Calculated properties

| Formula | Symmetry | Functional | Result |
|---|---|---|---|
| Si5Ge6C | Pm | PET-OMAD-S (machine-learned potential) | cell volume V (Z = 1) 233.7 Å³; volume per atom 19.48 Å³ |
| CdSbO2Cl | P21/c | r2SCAN | volume of the conventional unit cell (20 atoms) 369.2 Å³ |
| TaRh5Ga4 | R-3m | r2SCAN | unit-cell volume (hexagonal axes) 423.0 Å³; number of atoms in the cell 30 |
| Sr3TiO5 | I4/mcm | r2SCAN | unit-cell volume 544.7 Å³; number of atoms in the cell 36; volume per atom 15.13 Å³ |
| tetragonal tungsten trioxide | P4/ncc | rev-vdW-DF2 | unit cell volume (16 atoms) 217.5 Å³ |
| Tl3InCu2Cl4Br4 | Amm2 | PET-OMAD-S (machine-learned potential) | cell volume V (Z = 2) 716.6 Å³ |
| CaMg2Ga2N4 | Cm | PET-OMat-S (machine-learned potential) | volume of the conventional unit cell (18 atoms) 231.5 Å³ |
| Sn2STe | Cm | PBEsol | cell volume 217.2 Å³; number of atoms in the cell 8 |
| NiO (nickel oxide) | R-3m | rigid-ion Morse (force field) | unit cell volume (hexagonal axes) 55.16 Å³; number of formula units Z 3; volume per atom 9.193 Å³ |
| Ba2Ag2S3O | Fmmm | HSEsol | cell volume 740.3 Å³; number of formula units Z 4; volume per atom 23.14 Å³ |
| PbSn4SeTe4 | I4/mmm | PET-MAD-S 1.6 (machine-learned potential) | volume of the conventional unit cell 639.5 Å³; number of atoms in the cell 20 |
| GaAlNSb | Cc | vdW-DF | volume of the conventional unit cell 313.3 Å³; number of atoms in the cell 16 |